DFT results

| Crystal | Space group | Method | Highest AO figure of merit for longitudinal acoustic waves [10⁻¹⁵ s³/kg] | Highest value of the Brillouin figure n⁷p²/(ρv) [10⁻⁹ m² s/kg] | dn_avg/dP [10⁻³ per GPa] | Maximum stress-optic constant C [per TPa] |
|---|---|---|---|---|---|---|
| monoclinic Cu2In2Te3S | No. 5 | r²SCAN+rVV10 | 78.95 | 2379 | -30.51 | 34.18 |